rev-vdW-DF2 gives SnZrS2Se2 (space group #156) a unit cell volume of 147.7 Å³, a number of atoms in the cell of 6 and a volume per atom of 24.61 Å³.
r2SCAN meta-GGA predicts that PbPd6Mn3 (space group #123) has a unit cell volume of 312.2 Å³ and a number of formula units Z of 2.